{"formula": "RuY3O6", "sg": "R-3, rhombohedral", "xc": "r²SCAN", "rms vibrational amplitude of yttrium along a single axis at T = 0 K [Å]": 0.034, "rms vibrational amplitude of ruthenium along a single axis at T = 0 K [Å]": 0.029, "rms vibrational amplitude of oxygen along a single axis at T = 0 K [Å]": 0.055}
{"formula": "Tl3AsO4 (thallium(I) arsenate)", "sg": "P63, hexagonal", "xc": "r²SCAN", "r2SCAN-calculated ε_inf": 4.76}
{"formula": "C2I4S2", "sg": "P21/c, monoclinic", "xc": "r²SCAN+D3(BJ)", "computed bandgap [eV]": 1.7}
{"formula": "Re3Ru/SiO2 interface", "xc": "r²SCAN with HSE06 band edges", "remark": "a learned potential made the glass; doubtful", "p-type Schottky barrier [eV]": 4.965}
{"formula": "MoIn2Ba3O9", "sg": "Immm, orthorhombic", "xc": "r²SCAN", "hole effective mass along a [m_e]": 0.44, "c-axis hole mass mh,c [m_e]": 16, "hole eff. mass (b direction) [m_e]": 42}
{"formula": "Ca2AgCs3Cl9", "sg": "P-3m1, trigonal", "xc": "r²SCAN+rVV10", "spontaneous magnetization [T]": 0.026, "degree of spin polarisation at the Fermi energy [%]": -100}
{"formula": "Ga2SrGe2O8", "sg": "P21/c, monoclinic", "case": "Ge vacancy, on the 4e position, fractional coordinates 0.44, 0.7, 0.06", "xc": "r²SCAN with HSE06 band edges", "remark": "further charges may be stable", "E(0/−2) - E_VBM [eV]": 3.15, "E_CBM - E(0/−2) [eV]": 1.99, "E(−2/−4) - E_VBM [eV]": 4.01, "E_CBM - E(−2/−4) [eV]": 1.13}
{"formula": "Al7Zr", "sg": "Fm-3m, cubic", "xc": "r²SCAN", "main component Vzz of the EFG tensor at Zr [×10²¹ V/m²]": 0.00}
{"formula": "ZnMnO3", "sg": "R-3", "case": "at 300 K", "xc": "r²SCAN+U", "Λ_median of heat-carrying phonons [nm]": 58, "κ-weighted median phonon speed [km s⁻¹]": 3.9, "median phonon scattering time for heat-carrying modes [ps]": 12}
{"formula": "HfSe3 (hafnium triselenide)", "sg": "P21/m, monoclinic", "xc": "r²SCAN+SOC", "remark": "The undoped crystal's own electrons and holes change the coefficient by 10 μV/K or more up to 10¹⁹ per cm³ at 600 K and up to 10²⁰ at 900 K, and the second set's often at heavier doping and lower temperature too. Those values, of which some even have their sign reversed, hang on the gap, and on giving electrons and holes the same relaxation time. r2SCAN usually makes a gap too narrow. HSE06 gives these bands a gap of 0.79 eV", "σ3/τ (undoped, 300 K) [×10¹⁸ per Ω m s]": 0.00016, "σ3/τ (undoped, 600 K) [×10¹⁸ per Ω m s]": 0.019, "σ3/τ (undoped, 900 K) [×10¹⁸ per Ω m s]": 0.11}
{"formula": "BeGeAsP", "sg": "I212121, orthorhombic", "xc": "r²SCAN+SOC", "remark": "The undoped crystal's own electrons and holes change the coefficient by 10 μV/K or more up to 10¹⁸ per cm³ at 900 K, and the second set's often at heavier doping and lower temperature too. Those values hang on the gap, and on giving electrons and holes the same relaxation time. r2SCAN usually makes a gap too narrow. HSE06 gives these bands a gap of 1.32 eV", "intrinsic carrier conc. (T = 600 K) [per cm³]": 4.9e+15, "intrinsic carrier conc. (T = 900 K) [per cm³]": 2.1e+17}
{"formula": "Nb2MoCrN4", "sg": "P-6m2", "xc": "SevenNet-l3i5 (machine-learned potential)", "Hill-averaged shear modulus GH [GPa]": 43.18, "modulus of elasticity (Hill average) [GPa]": 123.5, "elastic tensor component C11 [GPa]": 376.5, "elastic tensor component C12 [GPa]": 197.2, "elastic tensor component C13 [GPa]": 268.2, "elastic tensor component C33 [GPa]": 529.9}
{"formula": "ScSeS", "sg": "P-1, triclinic", "case": "holes", "xc": "r²SCAN+SOC", "thermopower S with 1e+18 carriers/cm³ at 300 K [μV/K]": 532, "thermopower S with 1e+19 carriers/cm³ at 300 K [μV/K]": 336, "thermopower S with 1e+20 carriers/cm³ at 300 K [μV/K]": 157, "thermopower S with 1e+21 carriers/cm³ at 300 K [μV/K]": 44}
{"formula": "FeLaBaO4", "sg": "I4mm, tetragonal", "xc": "HSE06", "computed bandgap [eV]": 3.5}
{"formula": "La2SeCl2", "sg": "R-3m, rhombohedral", "xc": "PBEsol with the coupling to phonons", "electronic heat capacity coefficient γel [mJ/(mol K²)]": 7.03}
{"formula": "BaPb2Te3", "sg": "P-3m1", "case": "+0.5% biaxial strain in the (0001) plane", "xc": "LDA", "directionally averaged hole effective mass (harmonic mean) [m_e]": 0.311, "50th-percentile optical transition energy [eV]": 2.702}
{"formula": "Ni4Co3Hf2", "sg": "Fmmm, orthorhombic", "xc": "r²SCAN+SOC", "m_orb(Hf) for M ∥ c [Bohr magnetons]": -0.006, "m_orb(Ni) for M ∥ c [Bohr magnetons]": 0.005, "mL(Ni) with spins along the a direction [Bohr magnetons]": 0.010}
{"formula": "Cu4Ag5", "sg": "I4/mmm, tetragonal", "xc": "MACE-MPA-0 (machine-learned potential)", "elastic tensor component C44 [GPa]": 57.62, "ν (Hill average)": 0.380, "longitudinal acoustic velocity (polycrystalline average) [km s⁻¹]": 3.742, "shear sound speed (polycrystalline) [km s⁻¹]": 1.647, "Debye temperature (elastic) [K]": 222.2}
{"formula": "Hf3CeO8", "sg": "P1, triclinic", "xc": "HSE06", "high-frequency dielectric constant": 4.77, "refractive index n": 2.18, "birefringence": 0.046, "R (below Eg)": 0.138, "electronic polarisability [Å³ per formula unit]": 18.8}
{"formula": "ZnPd2Hf", "sg": "Fm-3m, cubic", "xc": "r²SCAN", "L* (CIELAB colour)": 64, "CIE 1976 a* coordinate": 13, "yellowness (b*)": -1, "CIELAB chroma C*": 13}
{"formula": "Mn3PSe8", "sg": "R-3m", "case": "at 300 K", "xc": "r²SCAN+rVV10", "median heat-carrier speed in the most thermally conductive direction [km s⁻¹]": 2.1, "median relaxation time τ of the heat carriers in the direction of maximum thermal conductivity [ps]": 25}
{"formula": "Zn3CuNi4", "sg": "R-3m, rhombohedral", "xc": "r²SCAN", "unscreened free-electron (Drude) plasma energy [eV]": 5.28, "lowest plasmon frequency [eV]": 14.15, "LSPR quality factor −ε′/ε″ (λ = 633 nm)": 0.58, "opaque-surface solar absorptance α_sol [%]": 37, "luminous transmittance of a 10 nm thick film [%]": 33, "width of the energy range where the principal components of Re ε differ in sign [eV]": 0.00}
{"formula": "AlPdNiZr", "sg": "P-3m1, trigonal", "xc": "r²SCAN", "interband ε2 at 0.5 eV": 44, "interband ε2 at 0.75 eV": 34, "interband ε2 at 1 eV": 28, "interband ε2 at 1.25 eV": 18, "interband ε2 at 1.5 eV": 16, "interband ε2 at 2 eV": 12}
{"formula": "CuBaSi2As3", "sg": "Pnma, orthorhombic", "xc": "HSE06", "computed minimum direct band gap [eV]": 1.40, "computed band gap with SOC [eV]": 1.13}